Calculations on As₃Sc₄Se in No. 65 with LDA yield a unit-cell volume (Z = 2) of 307.3 Å³.
With PBEsol, we obtain for HfIrW₃Zr in No. 160 a unit-cell volume (hexagonal axes) of 315.8 Å³, a number of formula units Z of 3 and a volume per atom of 17.54 Å³.
With r2SCAN+rVV10, we obtain for BiLiTe₂ in No. 166 a unit-cell volume (hexagonal axes) of 352.1 Å³, a number of formula units Z of 3 and a volume per atom of 29.34 Å³.
Calculations on CuNiRh in No. 107 with PBE yield a unit-cell volume of 75.36 Å³ and a number of atoms in the cell of 6.
With PBEsol, we obtain for Si₃Sn₅ in No. 156 a unit-cell volume of 228.3 Å³, a number of atoms in the cell of 8 and a volume per atom of 28.54 Å³.
Calculations on CrF₆LiMn in No. 102 with PBE+U yield a unit-cell volume of 217.8 Å³, a number of formula units Z of 2 and a volume per atom of 12.10 Å³.
Calculations on AlAsO3 in R-3 with r2SCAN+rVV10 yield a unit-cell volume (hexagonal axes) of 370.2 Å³, a number of atoms in the cell of 30 and a volume per atom of 12.34 Å³.
With PBEsol, we obtain for CuAu-ordered AsGa₂P in No. 115 a unit-cell volume (4 atoms) of 87.04 Å³.
With SevenNet-l3i5 (machine-learned potential), we obtain for MoNTi in No. 129 a unit-cell volume (6 atoms) of 70.35 Å³.
Calculations on Co in No. 225 with r2SCAN+rVV10 yield a unit-cell volume (4 atoms) of 42.84 Å³.
With PBEsol, we obtain for gamma-TeO2 in P212121 a unit-cell volume (12 atoms) of 181.6 Å³.
With r²SCAN, we obtain for Cu2OF2 in Fddd a unit-cell volume of 584.4 Å³ and a number of formula units Z of 8.
With HSE06, we obtain for Bi₂Cs₄SnTe₂Zn in No. 12 a unit-cell volume (40 atoms) of 1887 Å³.
With rVV10, we obtain for CrO₄Sr in No. 14 a unit-cell volume (24 atoms) of 349.2 Å³.
Calculations on CuPd2F6 in P21/c with r²SCAN yield a unit-cell volume (72 atoms) of 946.1 Å³.
With PBE+D3(BJ), we obtain for AgSe3 in P4/mmm a unit-cell volume of 86.06 Å³ and a number of atoms in the cell of 4.
With MACE-MPA-0+D3(BJ) (machine-learned potential), we obtain for Sb₂Se₃ in No. 62 a unit-cell volume of 547.5 Å³ and a number of atoms in the cell of 20.
Calculations on MnO in No. 136 with r2SCAN+U+rVV10 yield a unit-cell volume of 110.2 Å³ and a number of atoms in the cell of 8.
With PBEsol, we obtain for Al2Cu in I41/amd a unit-cell volume (12 atoms) of 177.4 Å³ and a volume per atom of 14.78 Å³.
Calculations on CoGa₄GeTb in No. 123 with r²SCAN yield a unit-cell volume (7 atoms) of 119.8 Å³.
Calculations on body-centered tetragonal In with PBEsol yield a unit-cell volume of 50.51 Å³ and a number of atoms in the cell of 2.
With rev-vdW-DF2, we obtain for V5Ge3 in I4/mcm a unit-cell volume of 436.5 Å³, a number of atoms in the cell of 32 and a volume per atom of 13.64 Å³.
Calculations on As₁₂Fe₂Ir₂La in No. 12 with PBE yield a unit-cell volume (Z = 2) of 616.1 Å³.
Calculations on Hf₅NSi₄ in No. 166 with PBEsol yield a unit-cell volume (hexagonal axes, Z = 3) of 508.1 Å³ and a volume per atom of 16.94 Å³.
Calculations on LaMoN₃ in No. 15 with r²SCAN yield a unit-cell volume (Z = 8) of 653.6 Å³ and a volume per atom of 16.34 Å³.
With r²SCAN, we obtain for AlN₂Ti in No. 123 a unit-cell volume of 36.04 Å³ and a number of formula units Z of 1.
With revTPSS, we obtain for Ge₂Si₅Sn in No. 156 a unit-cell volume of 174.8 Å³ and a number of atoms in the cell of 8.
With TPSS, we obtain for AgCa₂Y in No. 99 a unit-cell volume (4 atoms) of 127.5 Å³ and a volume per atom of 31.88 Å³.
With r²SCAN, we obtain for O₈Pb₂Ti₃ in No. 12 a unit-cell volume (26 atoms) of 361.1 Å³.
Calculations on Br₄Cs₂Cu in No. 62 with r2SCAN+U+rVV10 yield a unit-cell volume of 1011 Å³ and a number of atoms in the cell of 28.
With GFN1-xTB (tight binding), we obtain for h-BN a unit-cell volume of 36.76 Å³, a number of formula units Z of 2 and a volume per atom of 9.190 Å³.
Calculations on AlAs₂GaSZn in No. 156 with HSE06 yield a unit-cell volume of 132.2 Å³ and a number of formula units Z of 1.